First-principles data

hexagonal ScPdAl (No. 194) by r²SCAN -> density 5.70 g/cm³, energy above competing phases 50 meV/atom, cohesive energy 4.75 eV/atom, states at Fermi level 0.44 per eV per atom
rhombohedral CaB₂S₄ (No. 161) by r²SCAN -> density 2.18 g/cm³, energy above competing phases 43 meV/atom, cohesive energy 4.77 eV/atom
Os (P63/mmc) by r²SCAN -> density of states within about 0.2 eV of the Fermi level 0.548 states/eV per atom, mean Fermi velocity 8.284 10⁵ m/s
orthorhombic SnGeO₄ (No. 65), neutral missing Sn atom (V_Sn), supercell size: 24 atoms by GGA-PBEsol -> largest spin moment on one atom 0.645 μB
orthorhombic Cs₂KOsO₆ (No. 44) by r²SCAN -> density 5.28 g/cm³, energy above competing phases 15 meV/atom, cohesive energy 4.17 eV/atom
monoclinic Ag₂SnTe₃ (No. 9) by r²SCAN+rVV10 -> density 6.04 g/cm³, energy above competing phases 39 meV/atom, cohesive energy 3.01 eV/atom
NaInO2 (R-3m) by GGA-PBEsol -> shear modulus (Hill average) 58.31 GPa, Young's modulus (Hill average) 146.2 GPa, elastic constant C11 221.8 GPa, elastic constant C12 74.73 GPa, elastic constant C13 44.77 GPa
BaTaOsP2 (I-4m2) by r²SCAN -> density 9.00 g/cm³, energy above competing phases 100 meV/atom, cohesive energy 5.80 eV/atom, states at Fermi level 0.47 per eV per atom
crystal of AlAs grown at anion share 0.3 and a temperature of 400 °C, with magnesium doping of 10^19 per cm³ by VASP (PBEsol with hybrid band edges) (remark: in holes, at the solubility limit) -> log10 of the doping limit per cm³ 14.91
full-Heusler LiPd₂Ge by r²SCAN -> density 8.88 g/cm³, energy above competing phases -23 meV/atom, cohesive energy 4.00 eV/atom, states at Fermi level 0.41 per eV per atom
tetragonal Hf₃CN₂(110) surface (No. 139), 4.6 Å thick by r²SCAN -> work function 2.6 eV
rocksalt lithium bromide by HSE06@PBE -> theoretical band gap 6.3 eV [experiment: band gap 7.6 eV (rock salt, mostly low-temperature values)]
rhombohedral Ca₂AsCl (No. 166) by LDA -> energy of formation -1.8 eV per atom
cubic Cs₄Sn₃PbF₁₂ (No. 229) by GGA-PBEsol -> volume 21 Å³ per atom
NaOH (I4/m) by GGA-PBE -> density 1.51 g/cm³, energy above competing phases 23 meV/atom, cohesive energy 3.46 eV/atom [experiment: NaOH (Cmcm): density 2.03 g/cm³, cohesive energy 3.4539 eV per atom (298 K)]
rhombohedral RbLaS₂ (No. 166) by r²SCAN+rVV10 -> net moment 0.0 μB per atom